DFT results

PbSSeZn [P3m1, No. 156] by rev-vdW-DF2 => cell volume V (Z = 1) 113.4 Å³
Cu4S3Se5Si2Zn2 [P1, No. 1] by DFT (PBEsol) => cell volume V (16 atoms) 311.6 Å³, volume per atom 19.47 Å³
NaCl-type GaTe by DFT-LDA => cell volume V 189.4 Å³, number of atoms in the cell 8
Ge2PbSeTe2 [P3m1, No. 156] by SCAN+rVV10 => cell volume V 165.2 Å³, number of formula units Z 1, volume per atom 27.54 Å³